Calculations on AcTmO3 (space group Pnma) with r²SCAN (remark: 4f moments left out) yield a magnetic moment of 0.00 μB per formula unit.

With r²SCAN, we obtain for Zn2P (space group P-3m1) a magnetic moment of 0.00 μB per formula unit.

Calculations on Ni5Pd4 (space group I4/m) with r²SCAN (remark: another spin order may be lower) yield a magnetic moment of 5.51 μB per formula unit.

Calculations on Ga2SrTe4 (space group Cccm) with r²SCAN yield a magnetic moment of 0.00 μB per formula unit.

Calculations on BiB4N4 (space group P-3) with vdW-DF3-opt2 yield a magnetic moment of 0.00 μB per formula unit.

Calculations on Ti2Al2BaO8 (space group P-3) with r²SCAN yield a magnetic moment of 0.00 μB per formula unit.

With r2SCAN+U, we obtain for CuGd2LaO6 (space group P-1) a magnetic moment of 0.00 μB per formula unit.

Calculations on TlSbO3 (space group R3m) with HSEsol yield a magnetic moment of 0.00 μB per formula unit.

Calculations on LiMoN2 (space group R3m) with r²SCAN (remark: the magnetic order is undecided) yield a magnetic moment of 0.31 μB per formula unit.

With r²SCAN, we obtain for OsFeO4 (space group P2/c) a magnetic moment of 2.00 μB per formula unit.

With r²SCAN, we obtain for Cd4Te3Se (space group Pmm2) a magnetic moment of 0.00 μB per formula unit.

Calculations on SrTcO3 (space group Pnma) with r²SCAN yield a magnetic moment of 0.00 μB per formula unit.